Computed values

r²SCAN+rVV10 gives Gd10C4Cl17 in P-1 a B/G of 2.29, a longitudinal sound velocity v$_{L}$ of 3.13 km/s, a shear-wave speed c$_{s}$ of 1.64 km/s, an average sound velocity of 1.84 km/s, a Debye temperature of 187 K and a κ$_{ph}$,min of 0.42 W/mK.

r²SCAN+rVV10 gives C16H16Cl4N2O6U in P-1 a B/G of 2.48, a longitudinal sound velocity v$_{L}$ of 3.46 km/s, a shear-wave speed c$_{s}$ of 1.77 km/s, an average sound velocity of 1.98 km/s, a Debye temperature of 260 K and a κ$_{ph}$,min of 0.75 W/mK.

DFT (r2SCAN) predicts that trigonal F$_{6}$PtSr in P-31c, no. 163 has a B/G of 3.22, a longitudinal sound velocity v$_{L}$ of 2.21 km/s, a shear-wave speed c$_{s}$ of 1.03 km/s, an average sound velocity of 1.16 km/s, a Debye temperature of 139 K and a κ$_{ph}$,min of 0.38 W/mK.

r²SCAN+U predicts that triclinic CoO$_{13}$Te$_{6}$ in P-1, no. 2 has a B/G of 1.49, a longitudinal sound velocity v$_{L}$ of 3.91 km/s, a shear-wave speed c$_{s}$ of 2.33 km/s, an average sound velocity of 2.58 km/s, a Debye temperature of 315 K and a κ$_{ph}$,min of 0.81 W/mK.

DFT (r2SCAN) gives CeOs2Si2 in I4/mmm (remark: metallic, and in good metals electrons carry most of the heat) a B/G of 1.69, a longitudinal sound velocity v$_{L}$ of 4.98 km/s, a shear-wave speed c$_{s}$ of 2.87 km/s, an average sound velocity of 3.18 km/s, a Debye temperature of 367 K and a κ$_{ph}$,min of 0.89 W/mK.

DFT (r2SCAN) predicts that monoclinic MoTi$_{2}$V$_{2}$ in C2/m, no. 12 (remark: metallic, and in good metals electrons carry most of the heat) has a B/G of 3.05, a longitudinal sound velocity v$_{L}$ of 5.38 km/s, a shear-wave speed c$_{s}$ of 2.57 km/s, an average sound velocity of 2.89 km/s, a Debye temperature of 347 K and a κ$_{ph}$,min of 0.95 W/mK.

r²SCAN+rVV10 predicts that monoclinic Ca$_{4}$I$_{5}$P in C2/m, no. 12 has a B/G of 1.53, a longitudinal sound velocity v$_{L}$ of 3.37 km/s, a shear-wave speed c$_{s}$ of 1.99 km/s, an average sound velocity of 2.21 km/s, a Debye temperature of 201 K and a κ$_{ph}$,min of 0.38 W/mK.

DFT (r2SCAN) predicts that tetragonal In$_{6}$LaMg in P4/mmm, no. 123 (remark: metallic, and in good metals electrons carry most of the heat) has a B/G of 5.58, a longitudinal sound velocity v$_{L}$ of 2.97 km/s, a shear-wave speed c$_{s}$ of 1.13 km/s, an average sound velocity of 1.28 km/s, a Debye temperature of 129 K and a κ$_{ph}$,min of 0.33 W/mK.